First-principles data

NiNb2O6 (Pbcn), neutral O vacancy, site 8d at 0.08 0.12 0.91, O-rich by r2SCAN+U => defect formation energy 5.92 eV
rock-salt magnesium sulfide, neutral point defect v_S, S-rich by DFT (r2SCAN) => defect formation energy 4.80 eV
trigonal AlAsGaP (No. 156), neutral point defect As_Al, 36-atom cell, from the pure elements by PBEsol+D3(BJ) (remark: doubtful: it includes the strain energy of another functional's geometry) => defect formation energy 2.32 eV
tetragonal Ba2GaIn3Mg4 (No. 115), neutral point defect v_Mg (site 2 of 3), 30-atom cell, from the pure elements by r2SCAN+SOC (remark: doubtful: it includes the strain energy of another functional's geometry) => defect formation energy 1.45 eV
hexagonal N2SSc4Zn (No. 187), neutral point defect v_N, N-rich by DFT (r2SCAN) => defect formation energy 4.79 eV
orthorhombic GdO12Y7 (No. 24), neutral point defect v_Y, site 4a at 0.78 0 0.25, Y-rich by DFT (r2SCAN) => defect formation energy 13.78 eV
tetragonal Ni4P2Zr (No. 136), neutral point defect Ni_P, 28-atom cell, from the pure elements by BEEF-vdW (remark: doubtful: it includes the strain energy of another functional's geometry) => defect formation energy 2.75 eV
NiAl2O4 (P1), neutral O vacancy, O-rich by r2SCAN+U => defect formation energy 5.08 eV
triclinic Ge7Si25 (No. 1), neutral point defect v_Ge, site 1a at 0 0 0, Ge-rich by DFT (r2SCAN) (remark: ends as Si on Ge's site beside a vacancy of Si) => defect formation energy 3.51 eV
trigonal Mo2Se6Ti (No. 156), neutral point defect v_Se (site 3 of 6), 36-atom cell, from the pure elements by DFT (LDA) (remark: doubtful: it includes the strain energy of another functional's geometry) => defect formation energy 3.48 eV
SiAs, neutral As-on-Si antisite (site 2 of 3) in a sheet, 36-atom cell, As-rich by DFT (LDA) (remark: doubtful: it includes the strain energy of another functional's geometry) => defect formation energy 1.17 eV
Ti2Ir9Ni (P4/mmm), neutral N interstitial, 48-atom cell, from the pure elements by PET-OMAD-S (machine-learned potential) => defect formation energy 1.44 eV
Ti2MoAl (P4/mmm), neutral Al-on-Ti antisite, 32-atom cell, from the pure elements by hybrid DFT (HSE06) (remark: doubtful: it includes the strain energy of another functional's geometry) => defect formation energy 0.45 eV
B8N3P4As (Pmm2), neutral B vacancy (site 2 of 6), 64-atom cell, from the pure elements by hybrid DFT (HSE06) (remark: doubtful: it includes the strain energy of another functional's geometry) => defect formation energy 2.86 eV
triclinic Mg2Pd8Pt3 (No. 2), neutral point defect v_Pd (next to 2 Mg, 8 Pd and 2 Pt), 26-atom cell, from the pure elements by r2SCAN+SOC (remark: doubtful: it includes the strain energy of another functional's geometry) => defect formation energy 1.20 eV
BN (P-6m2), neutral N vacancy (site 1 of 2), 48-atom cell, B-rich by PET-OMat-S (machine-learned potential) (remark: doubtful: it includes the strain energy of another functional's geometry) => defect formation energy 4.43 eV
trigonal thulium oxysulfide (No. 164), neutral point defect v_S, S-rich by DFT (r2SCAN) => defect formation energy 5.15 eV
Cu2Cr3AsS8 (R-3m), neutral Cr vacancy, 28-atom cell, from the pure elements by DFT (r2SCAN) => defect formation energy 5.05 eV
PtAgF6 (R-3), neutral Pt-on-Ag antisite, 32-atom cell, from the pure elements by DFT (r2SCAN) => defect formation energy 1.07 eV
monoclinic Cu3Zn (No. 12), neutral point defect v_Cu (site 2 of 3), 32-atom cell, Zn-rich by vdW-DF-C09 (remark: doubtful: it includes the strain energy of another functional's geometry) => defect formation energy 1.30 eV
wolframite-type scandium niobate, neutral point defect v_Sc, Sc-rich by DFT (r2SCAN) => defect formation energy 13.95 eV
cubic N8Ti7V (No. 225), neutral point defect Va_Ti, site 4a at 0 0 0, Ti-rich by DFT (r2SCAN) => defect formation energy 2.83 eV
cubic AuCr4InS8 (No. 216), neutral point defect Au_Cr, 28-atom cell, from the pure elements by SCAN (remark: doubtful: it includes the strain energy of another functional's geometry) => defect formation energy 3.74 eV
trigonal CrCs2I6Li (No. 164), neutral point defect I_i, 30-atom cell, from the pure elements by DFT (r2SCAN) => defect formation energy 1.21 eV
monoclinic ordered ZnTe0.5Se0.5 (No. 8), neutral point defect v_Te, site 2a at 0.68 0 0.54, Te-rich by r2SCAN+rVV10 => defect formation energy 3.27 eV
α-manganese molybdate, neutral point defect v_Mo, Mo-rich by DFT (r2SCAN) => defect formation energy 9.54 eV
distorted 1T-niobium ditelluride, neutral point defect v_Nb, site 4i at 0.36 0 0.71, Nb-rich by r2SCAN+rVV10 => defect formation energy 3.11 eV
Au2Cu3InSn6 (Cm), neutral Sn vacancy (next to 2 Au, 3 Cu, 1 In and 3 Sn), 36-atom cell, from the pure elements by r2SCAN+D3(BJ)+SOC (remark: doubtful: it includes the strain energy of another functional's geometry) => defect formation energy 0.43 eV
cubic InPdPtZr (No. 216), neutral point defect v_Pd, 32-atom cell, from the pure elements by r2SCAN+SOC (remark: doubtful: it includes the strain energy of another functional's geometry) => defect formation energy 0.79 eV
trigonal Se3TeTiZr (No. 156), neutral point defect v_Te, 54-atom cell, from the pure elements by rVV10 => defect formation energy 1.69 eV
trigonal NiSn5Y3 (No. 157), neutral point defect v_Sn (10-fold site), 27-atom cell, from the pure elements by GAM (remark: doubtful: it includes the strain energy of another functional's geometry) => defect formation energy 1.93 eV